DFT results

Sr3B2S6 (space group No. 12)
functional: DFT-r2SCAN
calculated VBM–CBM gap: 2.49 eV